BLYP gives the (100) surface of Ti2NbCN2 (space group I4mm) (4.6 Å film) (remark: doubtful: it includes the strain energy of another functional's geometry) a surface energy γ of 2.6 J/m². r2SCAN gives the (2$\bar{1}$$\bar{1}$2) surface of rhenium technetium oxide Re$_{2}$TcO$_{6}$ (space group No. 162) a surface energy γ of 1.9 J/m². r2SCAN predicts that the (0001) surface of In$_{2}$Lu$_{2}$Te$_{3}$Se (space group No. 166) has a surface energy γ of 0.1 J/m². r2SCAN gives the (21$\bar{3}$0) surface of GaZn$_{2}$O$_{2}$N (space group No. 186) a surface energy γ of 1.5 J/m². r2SCAN+rVV10 gives the (1 0 0) surface of Si$_{2}$BP (space group No. 122) a surface energy γ of 1.9 J/m². r2SCAN gives the (1 1 1) surface of calcium aluminum nitride Ca$_{3}$AlN (space group No. 221) a surface energy γ of 0.7 J/m². r2SCAN predicts that the (3 1 0) surface of W$_{2}$Al intermetallic (space group No. 136) has a surface energy γ of 2.8 J/m². r2SCAN+U predicts that the (0 0 1) surface of tantalum vanadium oxide TaVO$_{4}$ (space group No. 14) (terminated by 2 O over TaV) has a surface energy γ of 1.5 J/m². r2SCAN+U gives the (0 1 1) surface of iron titanium oxide Fe$_{2}$TiO$_{5}$ (space group No. 63) a surface energy γ of 0.9 J/m². r2SCAN predicts that the (1 0 1) surface of Ga$_{16}$CdSr$_{7}$Te$_{16}$Se$_{16}$ (space group No. 3) has a surface energy γ of 0.2 J/m². r2SCAN+rVV10 gives the (1 0 1) surface of calcium chloride CaCl$_{2}$ (space group No. 136) (terminated by Cl over Ca) a surface energy γ of 0.4 J/m². r2SCAN gives the (1 0 0) surface of magnesium lanthanum silver silicide MgLaAgSi$_{2}$ (space group No. 119) (6.4 Å film) a surface energy γ of 1.3 J/m². r2SCAN+rVV10 predicts that the (100) surface of Ca4Sb2Te (space group I-42d) (remark: may be polar) has a surface energy γ of 0.9 J/m². r2SCAN+rVV10 predicts that the (0 0 1) surface of copper zirconium telluride Cu$_{4}$Zr$_{3}$Te$_{6}$ (space group No. 12) has a surface energy γ of 0.2 J/m². r2SCAN+D4 predicts that the (0001) surface of hafnium telluride HfTe$_{2}$ (space group No. 166) has a surface energy γ of 0.1 J/m². r2SCAN+U predicts that the (10$\bar{1}$2) surface of barium iron tungsten oxide Ba$_{3}$Fe$_{2}$WO$_{9}$ (space group No. 186) has a surface energy γ of 1.1 J/m².